Simulation summary

- tetragonal CaTiO3 (I4/mcm): HSE06 calculated band gap 3.82 eV [experimental value: CaTiO3 (Pnma): band gap 3.5 eV (approximate value)]
- Zn₉Pt₂Y₃ (Immm, #71): r2SCAN ε′(633 nm) -8.8, imaginary relative permittivity (2nk) at 633 nm 16
- AgCeIBr₄ (C2/m, #12): r2SCAN+rVV10 main component V_zz of the EFG tensor at Ag 2.34 ×10²¹ V/m², electric field gradient asymmetry η at the silver nucleus 0.80, main component V_zz of the EFG tensor at Ce -8.36 ×10²¹ V/m², electric field gradient asymmetry η at the cerium nucleus 0.82, main component V_zz of the EFG tensor at I -18.9 ×10²¹ V/m², electric field gradient asymmetry η at the iodine nucleus 0.21
- ZrLiSe₂ (P-3m1, #164): LDA lowest optical-branch frequency at the BZ center (negative for an imaginary mode) 149.8 1/cm
- TbTlTe₂ (R-3m, #166), holes in the valence band: r2SCAN with spin–orbit coupling (remark: The undoped crystal's own electrons and holes change the coefficient by 10 μV/K or more up to 10¹⁸ per cm³ at 900 K, and the second set's often at heavier doping and lower temperature too. Those values hang on the gap, and on giving electrons and holes the same relaxation time. r2SCAN usually makes a gap too narrow. In the DFT code and without spin-orbit coupling, HSE06 gives these bands a gap of 0.94 eV) Seebeck coefficient S at T = 600 K and doping concentration 1e+18 cm⁻³ 374 μV/K, Seebeck coefficient S at T = 600 K and doping concentration 1e+19 cm⁻³ 193 μV/K, Seebeck coefficient S at T = 600 K and doping concentration 1e+20 cm⁻³ 67 μV/K
- Sc2I2Cl (C2/m): r2SCAN+rVV10 hole eff. mass (4° from ab-plane normal) 1.6 m0, m_h* along b 3.1 m0, hole effective mass m_h* at 4° from [100] 7.5 m0
- AlMg₄Ba₂Ge₃ (P-4m2, #115): r2SCAN 5d-projected local density of states at the Fermi level per eV per barium atom 0.34, 3p-projected local density of states at the Fermi level per eV per aluminum atom 0.63, 4s-projected local density of states at the Fermi level per eV per germanium atom 0.023, 4p-projected local density of states at the Fermi level per eV per germanium atom 0.54
- Al₄CdSb₄S (R3m, #160), Se_Sb center (site 3 of 4), sublattice concentration 1/16: r2SCAN length of lattice vector a 4.345 Å, lattice parameter c 52.37 Å, average of the 4 shortest interatomic distances from the doping site 2.602 Å, change in average atomic volume -0.718 %
- ScTe₄ (P4/mcc, #124): PBEsol lowest optical-branch frequency at the BZ center (negative for an imaginary mode) 53.88 1/cm
- Cu₁₁Y₃ (Immm, #71): r2SCAN volume-normalized absorption cross section of a small nanosphere in water (400–700 nm) 21 μm²/μm³, volume-normalized absorption cross section of a small nanosphere in water (700–1350 nm) 4.3 μm²/μm³
- NbHTeSe (R3m, #160): r2SCAN with spin–orbit coupling spin splitting of the valence band 130 meV, spin splitting of the conduction band 24 meV
- W2Si (Fddd): optB86b-vdW net magnetic moment μ 0.00 μB per atom